K$_3$(CO$_3$)F (No. 167), n-type conduction by HSE06+SOC -> Seebeck coefficient at 600 K (doping 1e+18 per cm³) -513 μV/K, Seebeck coefficient at 600 K (doping 1e+19 per cm³) -317 μV/K, Seebeck coefficient at 600 K (doping 1e+20 per cm³) -138 μV/K
NaScCl$_4$ (No. 60), hole transport by r2SCAN+SOC (remark: The holes are so heavy that they may hop rather than move in bands, which the calculation assumes) -> Seebeck coefficient at 600 K (doping 1e+18 per cm³) 784 μV/K, Seebeck coefficient at 600 K (doping 1e+19 per cm³) 586 μV/K, Seebeck coefficient at 600 K (doping 1e+20 per cm³) 388 μV/K, Seebeck coefficient at 600 K (doping 1e+21 per cm³) 197 μV/K